We ran r²SCAN on CaMgIn in P6<sub>3</sub>/mmc and found that its unscreened free-electron (Drude) plasma energy is 4.84 eV, its minimum unscreened ħω_p over polarizations is 3.69 eV, its lowest-energy plasmon is 11.13 eV, its plasmonic figure of merit −ε′/ε″ at 633 nm is 0.57, its percentage of solar radiation absorbed by an opaque slab is 38 % and its visible light transmittance of a 10 nm film is 34 %. When La<sub>2</sub>Pt<sub>3</sub>AgGa<sub>4</sub> in P-4m2 is calculated with r²SCAN, the unscreened free-electron (Drude) plasma energy is 4.25 eV, the minimum unscreened ħω_p over polarizations is 2.59 eV, the lowest-energy plasmon is 13.22 eV, the plasmonic figure of merit −ε′/ε″ at 633 nm is 0.57, the percentage of solar radiation absorbed by an opaque slab is 37 % and the visible light transmittance of a 10 nm film is 34 %. We ran r2SCAN+rVV10 on La3TiSb5 in P63/mcm and found that its unscreened free-electron (Drude) plasma energy is 3.14 eV, its minimum unscreened ħω_p over polarizations is 2.01 eV, its lowest-energy plasmon is 14.56 eV, its percentage of solar radiation absorbed by an opaque slab is 50 %, its visible light transmittance of a 10 nm film is 26 % and its spectral extent of optical hyperbolicity is 0.00 eV. We ran r²SCAN on Ba<sub>2</sub>AgIn<sub>3</sub>Sn<sub>4</sub> in P-4m2 and found that its unscreened free-electron (Drude) plasma energy is 4.29 eV, its minimum unscreened ħω_p over polarizations is 1.46 eV, its lowest-energy plasmon is 10.73 eV, its plasmonic figure of merit −ε′/ε″ at 633 nm is 0.02, its percentage of solar radiation absorbed by an opaque slab is 40 % and its visible light transmittance of a 10 nm film is 20 %.